DFT results

Calculations on eta-diiron carbide with G0W0@PBEsol yield an inelastic lifetime τ of 2 eV electrons from PBEsol-based G0W0 of 3.9 fs, an electron λ_inel (2 eV, G₀W₀ on PBEsol) of 1.3 nm, an electron λ_inel (5 eV, G₀W₀ on PBEsol) of 0.8 nm, a hole lifetime at 2 eV (G0W0 on PBEsol) of 2.7 fs, a hole IMFP at 2 eV from PBEsol-based G0W0 of 0.5 nm and a λ_maj/λ_min for 2 eV electrons (G0W0/PBEsol) of 3.4. Calculations on TiCo₇ (space group Fm-3m, #225) with G0W0@PBEsol yield an inelastic lifetime τ of 2 eV electrons from PBEsol-based G0W0 of 4.2 fs, an electron λ_inel (2 eV, G₀W₀ on PBEsol) of 1.0 nm, an electron λ_inel (5 eV, G₀W₀ on PBEsol) of 1.0 nm, a hole lifetime at 2 eV (G0W0 on PBEsol) of 2.2 fs, a hole IMFP at 2 eV from PBEsol-based G0W0 of 0.5 nm and a λ_maj/λ_min for 2 eV electrons (G0W0/PBEsol) of 3.7.